Ho-Hg compound HoHg₂ [P6/mmm, hexagonal] / r2SCAN / bulk modulus B: 76 GPa
francium lithium americium iodide (Fr₂LiAmI₆) [Fm-3m, cubic] / r²SCAN+rVV10 / magnitude of the Am spin magnetic moment with spin-orbit coupling: 5.82 μ_B / total spin magnetic moment with spin-orbit coupling: 5.87 μB per formula unit
Hf-Zr compound HfZr [P-6m2, hexagonal] / r2SCAN / unscreened Drude plasma energy: 3.94 eV / smallest eigenvalue of the unscreened plasma frequency tensor: 3.80 eV / energy of the lowest plasmon mode: 9.31 eV / solar absorptivity of the opaque material: 40 % / visible light transmittance of a 10 nm film: 15 % / width of the hyperbolic region: 0.00 eV
La₄N₂Se₃ [C2/c, monoclinic], La self-interstitial / r²SCAN+rVV10 with HSE06 band edges (remark: further charges may be stable) / number of unpaired spins in charge state +3: 0.00 / number of unpaired spins in charge state +2: 1
La-Au-Ag compound LaAu₄Ag₂ [I4/mmm, tetragonal] / HSE06 / DOS near E_F (about ±0.2 eV): 0.429 states/eV per atom
La-Co compound LaCo₃ [R-3m, rhombohedral] / r2SCAN / orbital-resolved DOS at E_F for La 5d (eV⁻¹ per La atom): 0.73 / orbital-resolved DOS at E_F for La 4f (eV⁻¹ per La atom): 0.064 / orbital-resolved DOS at E_F for Co 3d (eV⁻¹ per Co atom): 0.64
strontium hafnium tantalum oxide (Sr₂HfTaO₆) [P2₁/c, monoclinic], (110) surface plane / r²SCAN+rVV10 / vacuum work function: 2.86 eV
Ti/InGaAs₂(110) / r2SCAN / energy per unit interface area: -0.917 J/m²